Simulation summary

compound	symmetry	functional	result
SrGa2As2O7	R32	r2SCAN	volume of the unit cell (hexagonal axes, 36 atoms) 582.8 Å³
rhombohedral LaScBr3Cl3	R3	PBE	volume of the unit cell (hexagonal axes) 926.2 Å³; number of formula units Z 3